Calculated properties

| crystal | space group | system | theory | result |
|---|---|---|---|---|
| ZnMoF6 | R-3 | (11-20) surface, 13.0 Å film | r²SCAN | mean distance to the closest neighbouring atom 1.932 angstrom; extent of the slab's atomic coordinates along the surface normal 12.37 angstrom; minimum nearest-neighbour distance 1.862 angstrom |
| Pb15Zr16PoO48 | Cm | - | r²SCAN | magnetization M 0.00 Bohr magnetons per atom |
| intermetallic SrLaPt2 | P4/mmm | - | r²SCAN | ε″ (interband, 3 eV) 11; ε″ (interband, 5 eV) 7.5 |
| CaAg2Ge2 | I4/mmm | (103) surface | r²SCAN | work function Φ 4.12 eV |